First-principles data

When CsInGe (P4/nmm) is calculated with r²SCAN, the bare conduction-electron plasma energy E_p is 2.81 eV, the minimum principal-axis bare plasma energy ħω_p,min is 0.45 eV, the lowest plasmon energy is 8.73 eV, the solar absorptivity of the opaque material is 56 %, the T_vis of a 10 nm film is 25 % and the width of the photon-energy range with hyperbolic dispersion is 0.22 eV.
We ran r²SCAN shifted to the HSE06 gap on AgMgAsO4 (I-4) and found that its absorption threshold for vertical transitions at α = 1 μm⁻¹ is 4.16 eV, its calculated E_onset − E_g is 0.64 eV, its absorption threshold for vertical transitions at α = 10 μm⁻¹ is 6.31 eV, its direct optical absorption coefficient α at λ = 589 nm is 0.00 per μm and its ideal solar cell efficiency η (thickness L = 0.5 μm, direct absorption) is 0.1 %.
When N on O's site in HfW2O8 (P213) (site 12b at 0.04 0.81 0.82) is calculated with r²SCAN with HSE06 band edges, the number of unpaired electrons in the +3 charge state is 0.00, the number of unpaired electrons in the +2 charge state is 1, the number of unpaired electrons in the +1 charge state is 0.00, the number of unpaired electrons in the 0 charge state is 1 and the number of unpaired electrons in the -1 charge state is 0.00.
When Nd on Ag's site in Ag6Mo10O33 (P-1) (site 2i at 0.16 0.48 0.21) is calculated with r²SCAN with HSE06 band edges (remark: further charges may be stable), the zero-phonon line (ZPL) for hole capture at q = +1 is 2.12 eV, the lattice relaxation energy for hole capture by the +1 charge state is 0.65 eV, the average phonon energy ⟨ħω⟩ for hole trapping at a defect of charge +1 is 78 meV, the classical barrier height E_b for nonradiative h⁺ capture at q = +1 is 0.85 eV, the PL peak position for radiative hole capture by the +1 charge state is 1.48 eV and the PL band width W(300 K) for hole capture by the +1 state is 0.56 eV.
We ran AM05 on fluorite-type cobalt disilicide (biaxial ε_∥ = -1%, (001) plane) and found that its basal-plane ρλ is 9.274 10⁻¹⁶ Ω m², its (ρλ)_c is 8.910 10⁻¹⁶ Ω m², its strain-induced change in total energy is 1.892 meV atom⁻¹ and its mean in-plane normal stress in the tension-positive convention is -2.361 GPa.
When HfZr3Se8 (R-3m) is calculated with rVV10, the volume is 26.7 Å3/atom.
We ran BEEF-vdW on SrGeBr6 (Fm-3m) and found that its lowest q = 0 optical phonon frequency ν_opt (minus sign if imaginary) is -43.60 cm^-1.
When Sn(101) [I41/amd]/HfSiO4(100) [I41/amd] is calculated with r²SCAN+rVV10, the minimum interfacial distance is 2.27 Å and the interface dipole potential is -0.350 eV.
We ran r²SCAN+rVV10 on Au2RuSe3 (Pm) and found that its calculated density is 10.15 g cm⁻³, its formation energy ΔE_cp relative to the most competing phases is 82 meV atom⁻¹, its cohesive energy is 3.96 eV atom⁻¹ and its total density of states (TDOS) at E_F is 0.16 per eV per atom.
We ran HSE06+D3(BJ) on C12H12N2Te2 (P-1) (at 2 GPa) and found that its calculated minimum direct energy gap is 1.962 eV and its hole conductivity effective mass (directional harmonic mean) is 0.932 m₀.
When lanthanum incorporated on the calcium sublattice (La_Ca) in double perovskite calcium magnesium tungstate (optimal growth conditions for forming the defect) is calculated with r²SCAN with HSE06 band edges (remark: further charges may be stable), the E_form at the VBM (q = +1) is -3.88 eV and the E_form at the VBM (q = 0) is 0.07 eV.
When Mg3Mn2O8 (Cmce) is calculated with HSE, the optical permittivity ε_opt is 3.81, the refractive index n is 1.95, the linear birefringence is 0.034, the reflectance in the transparent region below the gap is 0.104 and the high-frequency polarizability α_∞ is 16.2 Å³ per formula unit.